First-principles data

Formula	Space group	Case	Functional	Result	experimental value
Ti6MnRu5	Immm	-	DFT (r2SCAN)	K0 224 GPa	-
cubic PtN₂	Pa3̄, No. 205	under biaxial strain of +2.4% in the (001) plane, other dimensions fixed	DFT-PBEsol	lowest optical phonon frequency at Γ (imaginary shown as negative) 167.3 cm-1	-
rhombohedral WMnMg₂O₆	R3, No. 146	-	r²SCAN+U and HSE06	longitudinal e_max 1.21 C/m²; longitudinal d_max 9.7 pC/N; largest piezoelectric shear constant d 19.1 pC/N; magnitude of the hydrostatic piezoelectric coefficient dh 3.7 pC/N; maximum longitudinal g coefficient 61.7 mV m/N; largest electromechanical coupling k_t² 4.1 %	-
monoclinic Rh₂Mg₃Sr₂	C2/m, No. 12	-	DFT (r2SCAN)	imaginary part of the dielectric constant due to interband transitions at 3 eV 6.9; imaginary part of the dielectric constant due to interband transitions at 5 eV 3.1	-
Hf2NiRuSb2	I-42d	(001) surface, ending in Ru (out of NiRu) over Hf2Sb2, from the bulk band edges	DFT (r2SCAN)	surface EA 3.4 eV	-
cubic In₂Ge₂O₇	Fd3̄m, No. 227	(111) biaxial strain, ε = +1.5%	PBE0	computed smallest direct gap 3.773 eV	unstrained In2Ge2O7 (C2/m): band gap = 4.43 eV
monoclinic Ba₃Si₂P₄	C2/c, No. 15	hole carriers	HSE06 + spin-orbit coupling	(S²σ/τ)_max at room temperature 8.0 ×10¹⁰ W/(m K² s); (S²σ/τ)_max at T = 600 K 16 ×10¹⁰ W/(m K² s); (S²σ/τ)_max at T = 900 K 20 ×10¹⁰ W/(m K² s)	-
orthorhombic Sn₂MgO₅	Cmcm, No. 63	N dopant on an O site, at (0, 0.31, 0.06), Wyckoff 8f, defect E_form minimized over allowed chemical potentials	r²SCAN with HSE06 band edges	formation energy at the VBM for charge state +1 2.92 eV; formation energy at the VBM for charge state 0 3.05 eV; formation energy at the VBM for charge state -1 5.18 eV	-
Ti2MoSn	Cmcm	-	DFT (r2SCAN)	K0 152 GPa	-
monoclinic VAgS₂	C2/m, No. 12	-	DFT (r2SCAN)	me* 4.40 m0	-
monoclinic PtCaBaO₃	C2/m, No. 12	-	DFT (r2SCAN)	bulk/shear modulus ratio 2.11; longitudinal sound velocity 4.89 km/s; transverse sound velocity 2.63 km/s; mean sound velocity vm 2.94 km/s; ΘD 351 K; κL,min 0.91 W/(m·K)	-
tetragonal Na₂GeTeS₄	I4̄, No. 82	-	DFT (r2SCAN)	energy above hull (E_hull) 65 meV per atom; atomisation energy per atom 3.21 eV/atom; density 3.32 g/cm3; formation enthalpy with spin-orbit coupling -0.700 eV/atom	-
HfTiB3	Cmcm	-	DFT (r2SCAN)	bare conduction-electron plasma energy Ep 4.12 eV; smallest eigenvalue of the unscreened plasma frequency tensor 3.55 eV; lowest plasmon frequency 21.97 eV; αs (opaque sample) 48 %; T_lum (film thickness 10 nm) 24 %; width of the hyperbolic region 0.00 eV	-
trigonal SnHg₃S₂Te₂	P3m1, No. 156	6 GPa	DFT-PBEsol	volume 28 Å³/atom	-
orthorhombic Ir₅Ce₂B₄	Fmmm, No. 69	-	DFT (r2SCAN)	boron 2p occupation number per atom 2.5; occupied B 2p band center relative to the Fermi level -4.96 eV	-
orthorhombic CoRu₃NbHf₃	Amm2, No. 38	-	PBEsol+DMFT	largest paramagnetic-state d-shell local moment at long times 0.839 μ_B; largest equal-time local magnetic moment of any d shell 1.731 μ_B; quasiparticle mass enhancement 1.784	-
Sc3AlB5	P-62m	-	r²SCAN+rVV10	formation energy from the elements -0.7 eV/atom	-
monoclinic ScSe₂	C2/m, No. 12	Sc-site vacancy, in the growth limit that most favours this defect	r²SCAN with HSE06 band edges	formation energy at the VBM for charge state -3 2.18 eV	-
monoclinic CrRbI₃	C2/c, No. 15	-	r²SCAN+U+rVV10	energy above hull (E_hull) 16 meV per atom; density 4.51 g/cm3; formation enthalpy with spin-orbit coupling -1.004 eV/atom	-
tetragonal MoHfP	P4/nmm, No. 129	-	DFT (r2SCAN)	net magnetic moment μ 0.0 μ_B/atom	-
monoclinic TcCd₂Br₈	C2/m, No. 12	-	r²SCAN+rVV10	formation energy from the elements -0.8 eV/atom	-
MnFe15	Pm-3m	-	DFT (r2SCAN)	αV/3 at 100 K 6.8 ppm/K; αV/3 at 200 K 11.4 ppm/K; αV/3 at room temperature 12.9 ppm/K; αV/3 at 400 K 13.5 ppm/K; αV/3 at 500 K 13.8 ppm/K; αV/3 at 700 K 14.3 ppm/K	-
KAuCO3	Ibca	-	DFT (r2SCAN)	EFG Vzz (K) 1.58 ×10²¹ V/m²; quadrupole asymmetry parameter for potassium 0.13; modulus of the potassium nuclear quadrupole coupling e²Qq/h 2.30 MHz; highest pure quadrupole resonance frequency of potassium 1.15 MHz; quadrupole asymmetry parameter for carbon 0.33	-
rhombohedral ScLiSeS	R3m, No. 160	-	r²SCAN + spin-orbit coupling	split-off energy Δso 0.30 eV; VB spin splitting 0.00 meV; energy separation of the spin-split conduction bands 0.00 meV	-
Ta2V3Pt	P63/mmc	-	DFT (r2SCAN)	mean Bader effective charge QB of Ta 0.68 e; mean Bader effective charge QB of V 0.29 e; mean Bader effective charge QB of Pt -2.25 e	-
Al2SSeTe	P1	-	hybrid DFT (HSE06)	computed band gap 2.1 eV	-
monoclinic Zn₃CoY₂	Cm, No. 8	-	DFT (r2SCAN)	formation energy from the elements -0.3 eV/atom	-
Cd4Zn3S5Te2	R3m	at 4.5 GPa	Stillinger-Weber (force field)	lowest optical phonon frequency at Γ (imaginary shown as negative) 32.43 cm-1	-
monoclinic NpTl₂NaBr₆	P2₁/c, No. 14	-	r²SCAN+U	⟨V_Bader⟩(Na) 9.8 Å3; ⟨V_Bader⟩(Tl) 33.1 Å3; ⟨V_Bader⟩(Np) 22.0 Å3; ⟨V_Bader⟩(Br) 41.1 Å3	-
Ni5S4	I-42m	-	hybrid DFT (HSE06)	computed band gap 0.0 eV	-
rhombohedral GaIn₂LaBr₆	R3, No. 146	-	r²SCAN+rVV10	density of states effective mass for electrons 4.8 m0; 300 K effective density of conduction-band states NC 2.6e+20 cm^-3; energy separation to the next conduction band 0.06 eV; hole effective mass mp* 1.0 m0; m*_DOS,h 1.0 m0; 300 K effective density of valence-band states NV 2.6e+19 cm^-3	-
monoclinic Zr₄C₂O	C2/m, No. 12	-	DFT (r2SCAN)	ρ × λ (worst axis) 32.4 ×10⁻¹⁶ Ω m²	-